First-principles data

## orthorhombic SiS2 [Ibam, #72], S vacancy (VS), in the growth that favours it most
r²SCAN+rVV10 with HSE06 band edges results
remark: further charges may be stable
defect formation enthalpy with the Fermi energy at midgap: 1.61 eV

## hexagonal TiWS2Te2 [P-6m2, #187]
rVV10 results
remark: doubtful: the cells may be in different spin or electronic states, so their differences needn't come from the stated change
net magnetization: 0.05 μB per atom